{"formula": "Sr3TeS2", "sg": "Immm, No. 71", "xc": "r2SCAN+rVV10", "C11 [GPa]": 87.4, "C12 [GPa]": 15.1, "C13 [GPa]": 38.8, "C22 [GPa]": 105, "C23 [GPa]": 14.4, "C33 [GPa]": 86.9}
{"formula": "CuRh6Mg", "sg": "C2/m, No. 12", "xc": "r²SCAN", "C44 [GPa]": 138, "C55 [GPa]": 92.5, "C66 [GPa]": 133, "C15 [GPa]": -28.5, "C25 [GPa]": -4.7, "C35 [GPa]": 31.1}
{"formula": "AlGa5Mn6", "sg": "Cmmm, No. 65", "xc": "r²SCAN", "C11 [GPa]": 182, "C12 [GPa]": 59.2, "C13 [GPa]": 70.7, "C22 [GPa]": 182, "C23 [GPa]": 69.8, "C33 [GPa]": 146}
{"formula": "TaFeNi2O6", "sg": "R3, No. 146", "xc": "r2SCAN+U", "C15 [GPa]": -0.1}
{"formula": "RhMg23Y6", "sg": "Fm-3m, No. 225", "xc": "r²SCAN", "C11 [GPa]": 55.8, "C12 [GPa]": 36.9, "C44 [GPa]": 33.8}
{"formula": "Zn2Sr2O2SeS", "sg": "P3m1, No. 156", "xc": "r²SCAN", "C11 [GPa]": 117, "C12 [GPa]": 52.3, "C13 [GPa]": 42.9, "C33 [GPa]": 90.9, "C44 [GPa]": 33.0, "C14 [GPa]": 1.5}
{"formula": "Tm5S7", "sg": "C2/m, No. 12", "xc": "r²SCAN", "C44 [GPa]": 28.6, "C55 [GPa]": 45.2, "C66 [GPa]": 64.2, "C15 [GPa]": -6.9, "C25 [GPa]": -2.2, "C35 [GPa]": 1.6}
{"formula": "EuHg", "sg": "Pm-3m", "xc": "r²SCAN", "C11 [GPa]": 63.1, "C12 [GPa]": 30.7, "C44 [GPa]": 27.9}
{"formula": "Sn3Mg4Sr", "sg": "P4/mmm, No. 123", "xc": "r²SCAN", "C11 [GPa]": 91.0, "C12 [GPa]": 12.3, "C13 [GPa]": 26.6, "C33 [GPa]": 84.3, "C44 [GPa]": 29.0, "C66 [GPa]": 20.3}
{"formula": "AlNb3C", "sg": "Cmcm, No. 63", "xc": "r²SCAN", "C44 [GPa]": 100, "C55 [GPa]": 118, "C66 [GPa]": 154}
{"formula": "C9H17NO6", "sg": "P21, No. 4", "xc": "r2SCAN+rVV10", "C46 [GPa]": -2.9}
{"formula": "Ti6Mn5Si", "sg": "Pmmn", "xc": "r²SCAN", "C11 [GPa]": 202, "C12 [GPa]": 82.7, "C13 [GPa]": 64.4, "C22 [GPa]": 239, "C23 [GPa]": 78.1, "C33 [GPa]": 216}
{"formula": "BaSrAs2", "sg": "P-62m", "xc": "r2SCAN+rVV10", "C11 [GPa]": 68.8, "C12 [GPa]": 33.0, "C13 [GPa]": 24.9, "C33 [GPa]": 63.0, "C44 [GPa]": 22.0}
{"formula": "Ba2Ag2Sn", "sg": "C2/c", "xc": "r²SCAN", "C46 [GPa]": -0.6}
{"formula": "MoAlCa2O5", "sg": "Cc, No. 9", "xc": "r2SCAN+U", "C46 [GPa]": -3.1}
{"formula": "PbB5O7F3", "sg": "Cmc21, No. 36", "xc": "r²SCAN", "C11 [GPa]": 187, "C12 [GPa]": 5.5, "C13 [GPa]": 23.0, "C22 [GPa]": 69.6, "C23 [GPa]": 9.2, "C33 [GPa]": 52.8}
{"formula": "ZnHgS2", "sg": "P-4m2, No. 115", "xc": "r²SCAN", "C11 [GPa]": 104, "C12 [GPa]": 37.4, "C13 [GPa]": 59.5, "C33 [GPa]": 89.6, "C44 [GPa]": 30.2, "C66 [GPa]": 13.3}
{"formula": "Fe2GeP", "sg": "P21/c", "xc": "r²SCAN", "C11 [GPa]": 230, "C12 [GPa]": 70.5, "C13 [GPa]": 107, "C22 [GPa]": 269, "C23 [GPa]": 88.9, "C33 [GPa]": 284}
{"formula": "VAs2", "sg": "C2/m", "xc": "r²SCAN", "C44 [GPa]": 129, "C55 [GPa]": 100, "C66 [GPa]": 91.7, "C15 [GPa]": 6.2, "C25 [GPa]": 16.8, "C35 [GPa]": -13.0}
{"formula": "AgAuAl2O4", "sg": "P-6m2", "xc": "r²SCAN", "C11 [GPa]": 322, "C12 [GPa]": 97.3, "C13 [GPa]": 84.5, "C33 [GPa]": 509, "C44 [GPa]": 23.3}
{"formula": "europium thiosilicate", "sg": "P21/m, No. 11", "xc": "r²SCAN", "C44 [GPa]": 19.2, "C55 [GPa]": 31.7, "C66 [GPa]": 7.9, "C15 [GPa]": -16.9, "C25 [GPa]": 1.9, "C35 [GPa]": 4.8}
{"formula": "ThAsO4Cl", "sg": "C2/m, No. 12", "xc": "r²SCAN", "C44 [GPa]": 13.1, "C55 [GPa]": 35.4, "C66 [GPa]": 9.5, "C15 [GPa]": 15.6, "C25 [GPa]": -0.9, "C35 [GPa]": 3.9}
{"formula": "Mg3Al8", "sg": "C2/m", "xc": "r²SCAN", "C46 [GPa]": -2.2}
{"formula": "MnNbP", "sg": "Pnma, No. 62", "xc": "r²SCAN", "C11 [GPa]": 348, "C12 [GPa]": 155, "C13 [GPa]": 85.5, "C22 [GPa]": 316, "C23 [GPa]": 114, "C33 [GPa]": 289}